Computed values

| Compound | Space group | Functional | Cell volume (16 atoms) [Å³] |
|---|---|---|---|
| AuCuAl2Se4 | I-4 | SevenNet-l3i5 (machine-learned potential) | 376.9 |